Computed values

- AuRbCsP (#40): PET-MAD-S 1.6 (machine-learned potential) unit cell volume 532.9 Å³, number of atoms in the cell 16
- AlGaBP₃ (#8): rev-vdW-DF2 unit cell volume (24 atoms) 406.2 Å³, volume per atom 16.93 Å³
- NbHf₃N₄ (#65): PET-OMAD-S (machine-learned potential) unit cell volume 178.7 Å³, number of formula units Z 2
- Cr₅Te₈ (#12): LDA unit cell volume 577.6 Å³, number of atoms in the cell 26
- Pt₄GeSi₃ (#6): PET-OMat-S (machine-learned potential) unit cell volume 125.6 Å³, number of formula units Z 1
- ZrPtP2Cl2 (P2/m): MACE-MPA-0 (machine-learned potential) unit cell volume (Z = 1) 125.4 Å³, volume per atom 20.90 Å³
- Cu₂Ag₂Rh₃ (#107): r2SCAN unit cell volume (14 atoms) 198.3 Å³
- cubic BAs (F-43m): HISS unit cell volume (Z = 4) 107.2 Å³
- Al₅Mg (#189): r2SCAN unit cell volume (6 atoms) 101.4 Å³, volume per atom 16.89 Å³
- GeH₃Cl (#36): optB86b-vdW unit cell volume 319.6 Å³, number of atoms in the cell 20
- AgCuCs₆O₂ (#187): PBEsol unit cell volume (Z = 1) 379.3 Å³
- PtCaGe (#194): GAM (remark: doubtful: it relaxed to a cell whose proportions differ from the given one's by over 8%) unit cell volume (Z = 2) 129.7 Å³
- Pt3TeO6 (R3): PBEsol unit cell volume (hexagonal axes) 389.8 Å³, number of atoms in the cell 30, volume per atom 12.99 Å³
- SrCa2Ga (P4mm): r2SCAN unit cell volume (Z = 1) 143.6 Å³, volume per atom 35.90 Å³
- RbLiInBr3 (P21/m): r2SCAN+rVV10 unit cell volume (Z = 2) 424.0 Å³
- chalcopyrite GaAgSe₂ (#122): PBE unit cell volume 413.1 Å³, number of formula units Z 4